Simulation summary

monoclinic MoB2O6 (P2, monoclinic) by r2SCAN → net magnetic moment 0.00 μB/formula unit
tetragonal Ga2Os6Hf5 (I4/mmm, tetragonal) by r2SCAN → net magnetic moment 0.00 μB/formula unit
monoclinic Zr6CN2 (C2/m, monoclinic) by r2SCAN → net magnetic moment 0.00 μB/formula unit
tetragonal Ru3MnTi4 (P4/mmm, tetragonal) by r2SCAN (remark: the magnetic order is undecided) → net magnetic moment 1.07 μB/formula unit